First-principles data

With HSE06 hybrid DFT, we obtain for Mg2Sn4S5Se in Pmm2 (on the lattice of Mg2Pb4S5Se) a calculated band gap of 0.56 eV. Calculations on CuGa$_{2}$AsS$_{2}$ in I$\bar{4}$m2 with r2SCAN+rVV10 yield a bulk modulus of 83 GPa. Calculations on holes in the valence band of RbTmS$_{2}$ in R$\bar{3}$m with HSE06 hybrid DFT yield a Seebeck coefficient at 300 K (doping 1e+18 per cm³) of 564 μV/K, a Seebeck coefficient at 300 K (doping 1e+19 per cm³) of 367 μV/K, a Seebeck coefficient at 300 K (doping 1e+20 per cm³) of 182 μV/K and a Seebeck coefficient at 300 K (doping 1e+21 per cm³) of 41 μV/K. Calculations on CaCoGe$_{2}$ in Cmcm with r2SCAN meta-GGA yield a colour CIELAB (L*) of 69, a colour CIELAB (a*) of 7, a colour CIELAB (b*) of 5 and a colour CIELAB (C*) of 9. With DFT (PBEsol), we obtain for ZrWTi2 in Fm-3m a formation energy of 0.11 eV/atom. With MACE-MPA-0 (machine-learned potential), we obtain for clinopyroxene NaScGe₂O₆(001) surface (10.7 Å thick) a surface energy of 1.10 J/m2. With r2SCAN meta-GGA, we obtain for RhIrPt2 in P4mm a states at the Fermi level per eV per atom of its element (Rh 4d) of 1.43, a states at the Fermi level per eV per atom of its element (Ir 5d) of 1.27 and a states at the Fermi level per eV per atom of its element (Pt 5d) of 0.89. With r2SCAN meta-GGA, we obtain for Y$_{4}$Cu$_{2}$AuSb$_{8}$ in I$\bar{4}$2m a field gradient Vzz (Y) of -0.87 ×10²¹ V/m², a field gradient's asymmetry (Y) of 0.45, a field gradient Vzz (Cu) of -1.11 ×10²¹ V/m², a field gradient's asymmetry (Cu) of 0.33, a quadrupole coupling size (Cu) of 5.92 MHz and a highest NQR line (Cu) of 3.02 MHz. With r2SCAN meta-GGA, we obtain for SrCu$_{2}$GeS$_{4}$ in Pmn2$_{1}$ a nearest neighbours (Ge–S) of 2.22 Å, a nearest neighbours (Cu–S) of 2.30 Å and a nearest neighbours (Sr–S) of 2.85 Å. Calculations on DySCl in P2$_{1}$/c with r2SCAN meta-GGA (remark: 4f levels left out) yield an energy above hull of 0.0 meV/atom and a density of 5.19 g/cm³. Calculations on CaFe$_{2}$Si$_{2}$ in I4/mmm (+2% uniaxial strain along [100], other dimensions held) with r2SCAN meta-GGA yield a mean distance to the nearest neighbour of 2.503 Å, a shortest distance from Fe to its first shell of neighbours of 2.373 Å and a longest distance from Fe to its first shell of neighbours of 2.394 Å. With r2SCAN meta-GGA, we obtain for YAl in Cmcm a largest atomic moment of 0.11 μB, a magnetisation of 0.07 T, a size of the spin polarisation at Fermi level of 29 % and a lead of parallel spins over the best other order of 12 meV per magnetic atom. Calculations on VO3H in P21/m with r2SCAN+rVV10 yield an energy above hull of 19 meV/atom, a cohesive energy of 5.22 eV/atom and a density of 3.20 g/cm³. With r2SCAN+U+rVV10, we obtain for FeGe$_{2}$F$_{6}$ in C2/c a largest spin moment within a sphere of 3.50 μB. With r2SCAN meta-GGA, we obtain for SrGe$_{2}$F$_{11}$ in Ima2 a field gradient Vzz (Sr) of -3.35 ×10²¹ V/m², a field gradient's asymmetry (Sr) of 0.85, a quadrupole coupling size (Sr) of 24.7 MHz and a highest NQR line (Sr) of 3.86 MHz. With Meep, on r2SCAN with the gap of HSE06, we obtain for Ba2LuBiO6 in R-3 (gap: HSE06, wavelength: 260, period: 100, width: 30, height: 150) a wire grid's extinction ratio at 260 nm of 12.2 dB and a wire grid's transmittance at 260 nm of 59 %. With r2SCAN meta-GGA, we obtain for Co$_{2}$IrGa$_{3}$ in P4/mmm a formation energy of -0.27 eV/atom. Calculations on free carriers (electrons) in MgZnO$_{2}$ in P3m1 with r2SCAN + SOC yield a Seebeck coefficient at 900 K (doping 1e+18 per cm³) of -478 μV/K, a Seebeck coefficient at 900 K (doping 1e+19 per cm³) of -284 μV/K and a Seebeck coefficient at 900 K (doping 1e+20 per cm³) of -116 μV/K. Calculations on Bi$_{12}$O$_{16}$F$_{5}$ in P$\bar{1}$ with r2SCAN meta-GGA yield a nearest neighbours (Bi–O) of 2.13 Å and a nearest neighbours (Bi–F) of 2.37 Å. Calculations on a (001)-oriented surface of Pd(AsF$_{6}$)$_{2}$ in P$\bar{1}$ (top layer F, then F, F and As, from the bulk band edges) with HSE06 hybrid DFT yield a surface electron affinity of 6.96 eV. Calculations on a substitutional F impurity at the O site (F$_{O}$) in Ca$_{4}$IrO$_{6}$ in R$\bar{3}$c (1 in 24) with HSE06 hybrid DFT yield a calculated widest gap near the Fermi level of 2.628 eV, a calculated gap between filled and empty levels of 0.548 eV, a net spin moment of the cell of 3 μB and a largest spin moment on one atom of 0.573 μB. Calculations on SrO (100) grown on zinc-blende BN (100) with r2SCAN+rVV10 yield a work of separation of 3.76 J/m², a shortest distance across of 1.46 Å and an interface dipole of -4.75 eV. With HSE06+D3, we obtain for Ga$_{12}$PoS$_{11}$ in P1 a density of 4.44 g/cm³ and an energy above competing phases of 18 meV/atom. With r2SCAN meta-GGA, we obtain for La$_{3}$NS$_{3}$ in Pnma an electron Frohlich coupling of 1.57, an electron polaron binding of 65 meV, an electron polaron mass of 0.83 m_e and a mean longitudinal polar phonon of 41 meV.